DFT results

With HSE06 + SOC, we obtain for p-type conduction in Ba2SnTe2S2 (P21/m, #11) a thermoelectric power (TEP) at 900 K with doping of 1e+18 per cubic centimetre of 580 uV/K, a thermoelectric power (TEP) at 900 K with doping of 1e+19 per cubic centimetre of 384 uV/K, a thermoelectric power (TEP) at 900 K with doping of 1e+20 per cubic centimetre of 199 uV/K and a thermoelectric power (TEP) at 900 K with doping of 1e+21 per cubic centimetre of 64 uV/K.
With r2SCAN, we obtain for SrAg8Se6 (R-3) a V/N of 22.4 A^3/atom.